Calculated properties

Within PET-OMAD-S (machine-learned potential), CaZn2P2 (P-3m1) is found to have a unit cell volume (Z = 1) of 92.50 Å³.